{"compound": "monoclinic Cs2YCuI6", "space_group": "C2/m", "method": "r²SCAN+rVV10", "Cs 5p electron count per atom (filled states)": 6.0, "occupied Cs 5p band center relative to the valence band maximum [eV]": -8.20, "Y 4d electron count per atom (filled states)": 1.8, "Cu 3d electron count per atom (filled states)": 9.9, "occupied Cu 3d band center relative to the valence band maximum [eV]": -0.91, "I 5p electron count per atom (filled states)": 5.5}
{"compound": "orthorhombic Si2Se", "space_group": "Cmcm", "system": "V_Si, 4c site (0, 0.6, 0.25), most favorable growth conditions for this defect", "method": "r²SCAN+rVV10 with HSE06 band edges", "formation energy (charge +1, Fermi level at VBM) [eV]": 2.73, "formation energy (charge 0, Fermi level at VBM) [eV]": 2.32, "formation energy (charge -1, Fermi level at VBM) [eV]": 3.16, "formation energy (charge -2, Fermi level at VBM) [eV]": 3.69}
{"compound": "tetragonal CaZn2Si2", "space_group": "P4/nmm", "method": "r2SCAN", "heat of formation [eV/atom]": -0.30}
{"compound": "hexagonal Zn2In2S5", "space_group": "P63mc", "method": "ensemble Monte Carlo (on r²SCAN's valleys corrected by HSE06)", "drift velocity of electrons in an electric field of 100 kV/cm [10⁷ cm/s]": 1.15}
{"compound": "tetragonal GaV2O4", "space_group": "I41/amd", "method": "r²SCAN+U", "largest atomic magnetic moment [μB]": 1.83, "magnetisation μ_0M [T]": 0.00, "magnitude of the spin polarization at the Fermi level [%]": 0.00}
{"compound": "Rb2U3O8(TeO3)2", "space_group": "P-1", "system": "electrons", "method": "HSE06+SOC", "remark": "The electrons are so heavy that they may hop rather than move in bands, which the calculation assumes", "maximum S²σ/τ at room temperature [×10¹⁰ W/(m K² s)]": 4.9, "maximum S²σ/τ at 600 K [×10¹⁰ W/(m K² s)]": 4.6, "maximum S²σ/τ at 900 K [×10¹⁰ W/(m K² s)]": 4.5}
{"compound": "MoAl5 on top of AlGaSb2(110)", "method": "r2SCAN", "interface energy E_int [J m⁻²]": 1.32}
{"compound": "a-Si0.72Ti0.16Al0.12O1.94", "method": "r²SCAN+rVV10", "remark": "a learned potential made the glass", "ρ [g cm⁻³]": 2.49}
{"compound": "triclinic C10H17N3PbS2", "space_group": "P-1", "method": "r²SCAN+rVV10", "heat of formation [eV/atom]": -0.13}
{"compound": "rhombohedral KSnP", "space_group": "R3m", "method": "HSE06", "volume per atom [Å³/atom]": 29.6}
{"compound": "monoclinic KAgHfTe2Se", "space_group": "P21/m", "system": "Se_Te, 2e position (0.41, 0.25, 0.63), grown under conditions most conducive to this defect", "method": "r²SCAN+rVV10 with HSE06 band edges", "formation energy (charge 0, Fermi level at VBM) [eV]": 0.00}
{"compound": "cubic Sn3InO", "space_group": "Pm-3m", "system": "ε_biax = -2% in the (001) plane", "method": "PBEsol", "min. optical phonon freq. at Γ (imag. as negative) [1/cm]": -185.8}
{"compound": "triclinic Mn(N2H5)2(SO4)2", "space_group": "P-1", "method": "HSE06", "maximum absolute site-projected moment within Mn spheres [μB]": 4.29}
{"compound": "tetragonal Y8MgS4", "space_group": "I4/m", "method": "r²SCAN+rVV10", "bare conduction-electron plasma energy E_p [eV]": 2.04, "lowest plasmon energy [eV]": 13.64, "LSPR quality factor −ε′/ε″ (λ = 633 nm)": 0.01, "opaque-surface solar absorptance α_sol [%]": 51, "T_vis of a 10 nm film [%]": 41, "spectral width of the hyperbolic regime [eV]": 0.00}
{"compound": "orthorhombic Sr4Mn3O10(100) surface", "space_group": "Cmce", "system": "outermost layer half a layer of O, subsurface 2 O and Sr4Mn3O4, from the bulk band edges", "method": "r²SCAN+U", "surface electron affinity [eV]": 3.75}
{"compound": "tetragonal Pd9Cu2Ag", "space_group": "P4/mmm", "method": "r2SCAN", "shortest Pd–Cu distance [angstrom]": 2.70, "nearest-neighbour spacing d(Pd–Pd) [angstrom]": 2.70, "shortest Pd–Ag distance [angstrom]": 2.75}